{"compound": "tetragonal Ta₃Si(110) surface", "space_group": "#86", "method": "RPBE", "RPBE-calculated hydrogen adsorption energy ΔE_H* [eV]": -0.81, "RPBE-calculated nitrogen adsorption energy ΔE_N* [eV]": -1.49, "RPBE adsorption energy difference E_ads(H) − E_ads(N) [eV]": 0.68}
{"compound": "rhombohedral Ti₂BN(011̄8) surface", "space_group": "#166", "method": "RPBE", "RPBE-calculated hydrogen adsorption energy ΔE_H* [eV]": -1.22}